Compound, Space group, System, Theory, Remark, Result
film of AlGaAs2(100) [P-4m2] [zincblende (110)] on AlF3(10-14) [R-3c], -, -, r2SCAN+rVV10 with HSE06 band edges, -, valence band offset of the film with respect to the substrate 7.21 eV; conduction band offset of the film with respect to the substrate -1.79 eV
tetragonal magnesium cadmium mercury telluride (MgCd2Hg2Te5), #119, -, GGA-PBEsol, -, V/N 34 Å^3/atom
cubic Mn, #229, -, r²SCAN, -, plasma frequency ω_p 5.94 eV; root mean square (RMS) electron velocity on the Fermi surface 5.36 ×10⁵ m/s; ρ_0 × λ 7.68 ×10⁻¹⁶ Ω m²
tetragonal sodium cobalt oxide (NaCoO2), #129, -, PBEsol+DMFT, not the ground state, maximum PM-phase persistent d-shell moment 3.631 Bohr magnetons; max. instantaneous d moment 3.672 Bohr magnetons
tetragonal SrCuSi4O10, #130, -, r2SCAN shifted to the HSE06 gap, -, direct optical absorption onset E_onset at 1 μm⁻¹ 5.38 eV; calculated absorption edge offset above E_g 0.68 eV; direct optical absorption onset E_onset at 10 μm⁻¹ 6.38 eV; optical absorption coefficient for vertical transitions at a wavelength of 589 nm 0.00 per μm; ideal PCE at 0.5 μm absorber thickness (direct transitions only) 0.0 %
hexagonal Ti3Mo3Ge2Si, #189, -1% [0001] uniaxial strain, r²SCAN, -, wavenumber of the lowest-lying optical phonon at the Brillouin zone centre (negative if imaginary) 128.0 cm-1
rhombohedral barium tantalum oxide (Ba3Ta2O8), #166, -, r2SCAN+D3(BJ)-ATM, -, ΔE_f -3.3 eV atom⁻¹
LiBa4Ge2ON5, P-1, -, "Meep, on r2SCAN with the gap of HSE06", -, wire-grid extinction ratio (ER) at λ = 193 nm 49.0 dB
LaPd2Si2, I4/mmm, "Pd 3d core level, reference: palladium, in space group 225", r²SCAN, -, Fermi-level-referenced binding energy (BE) 336.55 eV; ΔBE 1.47 eV; initial-state BE shift 0.90 eV; final-state contribution to the core-level shift 0.57 eV
monoclinic hafnium iron silicide (HfFe3Si2), #12, -, r²SCAN, -, D(E_F) with spin-orbit interaction 0.38 per eV per atom; SOC-corrected cohesive energy 5.27 eV atom⁻¹
orthorhombic magnesium titanium oxide (MgTi5O11), #62, -, r²SCAN, -, ΔE_f -3.2 eV atom⁻¹
cubic magnesium aluminum fluoride (MgAlF6), #225, -, r²SCAN, -, Curie point 127 K; magnetic ordering temperature in the mean-field approximation 194 K; Θ_CW 194 K; spin-wave bandwidth 910 meV
melilite-type Sr2ZnGe2O7, -, T = 300 K, r²SCAN, -, lattice thermal conductivity (κ_l) along [100] 1.3 W/m·K; κ_ph ∥ b 1.3 W/m·K; κ_L along c 0.97 W/m·K
tetragonal BaHI, #129, -, r2SCAN+rVV10 shifted to the HSE06 gap, -, real part of the refractive index at 589 nm with the electric field perpendicular to c 2.12; c-axis refractive index at 589 nm 2.13
film of KF(100) [Fm-3m] on 4H SiC(11-20), -, -, r2SCAN+rVV10 with HSE06 band edges, -, valence band offset of the film with respect to the substrate -5.57 eV; conduction band offset of the film with respect to the substrate -0.317 eV
tetragonal magnesium cadmium zinc selenide (MgCdZn2Se4), #121, "(110) facet, outermost layer Zn2Se2, subsurface MgCdSe2, from the bulk band edges", r2SCAN+rVV10, -, E_vac − E_VBM 6.3 eV
amorphous Si61Zn39 oxide, -, -, r²SCAN, a learned potential made the glass, low-frequency dielectric constant 6.03
rhombohedral Rb2K2CdBi2 intermetallic, #166, "(10-10) biaxial strain, ε = +2%", GGA-PBEsol, doubtful: the gap is so narrow that the bands may be inverted, m_h* (harmonic average over directions) 1.205 m_0
film of Cu2ZnGeS4(001) [I-42m] on SrMoO4(001) [I4_1/a], -, -, r2SCAN+rVV10 with HSE06 band edges, -, valence band offset of the film with respect to the substrate 3.38 eV; conduction band offset of the film with respect to the substrate -0.141 eV
orthorhombic Rh6Ga5 intermetallic, #71, -, r²SCAN, "metallic, and in good metals electrons carry most of the heat", ratio of bulk modulus to shear modulus 2.21; longitudinal sound velocity 5.49 km s⁻¹; speed of sound (transverse waves) 2.91 km s⁻¹; average acoustic velocity 3.26 km s⁻¹; θ_D 401 K; lower limit of lattice thermal conductivity 1.1 W/m·K
trigonal NiGeTeO6, #149, -, HSE, -, ΔE_f -1.3 eV atom⁻¹
hexagonal yttrium aluminum nitride (Y3AlN2), #194, -, r²SCAN, -, magnetic moment 0.0 Bohr magnetons per atom
rhombohedral Th2ScP2ON, #160, -, HSE, -, calculated band gap E_g 1.1 eV
orthorhombic In3GaAs2Sb2, #25, -, GGA-PBEsol, -, V/N 30 Å^3/atom